First-principles data

According to r²SCAN+rVV10, Pd₂Sr₂As (space group C2/m, monoclinic) has a reflectance (450 nm) of 44 %, a reflectance (550 nm) of 45 %, a reflectance (633 nm) of 42 % and a reflectance (650 nm) of 42 %.
According to r2SCAN, PdV₅ (space group Cmmm, orthorhombic) has a plasma frequency of 3.68 eV, a rms Fermi velocity of 2.99 ×10⁵ m/s, a resistivity times mean free path of 11.7 ×10⁻¹⁶ Ω m², a lowest plasma frequency of 2.74 eV, a highest plasma frequency of 4.10 eV and a resistivity times mean free path along best axis of 9.46 ×10⁻¹⁶ Ω m².
At the r²SCAN+rVV10 level, Ag₃GdTe₃ (space group R3̄, rhombohedral) shows a band centre from the valence band top (filled shells, Te 5s) of -11.36 eV, an electrons per atom (filled shells, Te 5p) of 4.7 and a band centre from the valence band top (filled shells, Te 5p) of -2.76 eV.
At the r²SCAN+rVV10 shifted to the HSE06 gap level, antimony oxysulfide (space group Cmc2₁, orthorhombic) shows a refractive index at long wavelengths of 3.31, an electronic permittivity of 11.0, a refractive index at 589 nm of 4.07, a birefringence at long wavelengths of 0.482, a birefringence at 589 nm of 0.880 and an onset of direct absorption at 1 per μm of 1.15 eV. When Sb2OS2 (kermesite, P-1) is measured, the refractive index is 2.75 (at 589 nm, anisotropic crystal).
According to r2SCAN, In₁₂Ir₇Sr₂ (space group P6̄, hexagonal) has a states at Fermi level with spin-orbit coupling of 0.53 per eV per atom.
At the PET-OMat-S (machine-learned potential) level, Ir₄YCa (space group F4̄3m, cubic) (+1% isotropic strain within the (001) plane) shows a lowest optical phonon at the zone centre (negative if imaginary) of 47.91 cm⁻¹.
According to HSE06, a Sn-on-Bi substitution in Bi₂Si₂O₇ (space group C2/m, monoclinic) has a transition level above valence band (+1/-1) of 2.26 eV and a transition level below conduction band (+1/-1) of 1.22 eV.
According to r2SCAN, YbCaNBr (space group R3m, rhombohedral) has a nearest neighbours (Yb–N) of 2.41 Å, a nearest neighbours (Ca–N) of 2.48 Å and a nearest neighbours (Ca–Br) of 3.04 Å.